DFT results

formula	space group	case	method	remark	result
CaAuSb	#194	-	r²SCAN	-	orbital-resolved DOS at EF for Ca 3d (eV⁻¹ per Ca atom) 0.027; orbital-resolved DOS at EF for Au 5d (eV⁻¹ per Au atom) 0.010; orbital-resolved DOS at EF for Sb 5s (eV⁻¹ per Sb atom) 0.010; orbital-resolved DOS at EF for Sb 5p (eV⁻¹ per Sb atom) 0.030
benitoite-type KMgP₃O₉	-	-	r²SCAN	signs depend on the cell's orientation	frequency-doubling coefficient d22 -0.23 pm/V
RbY3F10	P63mc	-	r²SCAN	-	calculated band gap Eg 8.0 eV
Pd₁₄CuBi	#38	-	r²SCAN	-	mean Bader atomic volume of palladium 15.4 Å^3; mean Bader atomic volume of copper 11.7 Å^3; mean Bader atomic volume of bismuth 17.4 Å^3
LiCa₂C₆S₂	#160	-	GGA-PBEsol	-	V/N 14 Å³/atom
TaNbS2Se2	P3m1	-	HSE06+D3(BJ)	-	density of states within about 0.2 eV of the Fermi energy 0.662 states/eV per atom
RhNbO₄	#109	-	r²SCAN	-	maximum longitudinal piezoelectric modulus e 0.79 C/m2; maximum longitudinal piezoelectric strain coefficient 5.2 pC/N; maximum shear piezoelectric coefficient d 14.3 pC/N; absolute value of the hydrostatic piezoelectric charge coefficient 1.6 pC/N; piezoelectric voltage constant g33 maximized over crystal orientation 14.1 mV m/N; maximum k_t² 0.8 %
PdGaCrO₆	#102	at 600 K	r²SCAN	-	upper cut-off frequency enclosing 50% of the integrated spectral thermal conductivity κ(ω) 87 cm⁻¹; upper cut-off frequency enclosing 90% of the integrated spectral thermal conductivity κ(ω) 218 cm⁻¹
C₁₇H₁₄ClN₃O₄	#15	-	r2SCAN+rVV10	-	valence-band separation Ev1 − Ev2 0.02 eV
Pd₂Pt₅Bi	#55	-	r²SCAN	-	Im ε_inter at ħω = 3 eV 14; Im ε_inter at ħω = 5 eV 6.3
Ca₂YWO₆	#14	-	r2SCAN+U	-	hole mass 13° off the c-axis 1.9 m_0; hole eff. mass (b direction) 2.2 m_0; hole mass 13° off the bc-plane normal 5.8 m_0
SrYAgSe₃	#11	-	r2SCAN+rVV10	-	E_above_hull 0.0 meV atom⁻¹; cohesion energy 4.69 eV atom⁻¹; crystallographic density Dx 5.56 g/cm3
BaPdN	P42/mmc	-	r²SCAN	-	reflectance dip wavelength 510 nm; minimum reflectance of the dip 19 %
Li3AtCl2	Imm2	-	r²SCAN	-	n(At 6p) per atom summed over filled states 5.7; occupied At 6p band centre relative to the VBM -1.19 eV; n(Cl 3p) per atom summed over filled states 5.8; occupied Cl 3p band centre relative to the VBM -3.29 eV
LaAlO₃	#74	at 600 K	r²SCAN	-	lattice thermal conductivity (kL) 5.6 W m-1 K-1; lattice thermal conductivity without isotope scattering 5.6 W m-1 K-1; lattice thermal conductivity at a crystallite size of 100 nm 5.2 W m-1 K-1; lattice thermal diffusivity αL 1.6 mm²/s; heat capacity at constant volume (Cv) 3.50 MJ/(m³ K); heat-capacity-weighted anharmonic phonon linewidth as a percentage of frequency 4.8
K2CaP2O6	C2/m	-	r²SCAN	-	n(K 3p) per atom summed over filled states 6.0; occupied K 3p band centre relative to the VBM -11.94 eV; n(P 3p) per atom summed over filled states 1.5; occupied P 3p band centre relative to the VBM -5.17 eV; n(O 2p) per atom summed over filled states 5.1; occupied O 2p band centre relative to the VBM -2.83 eV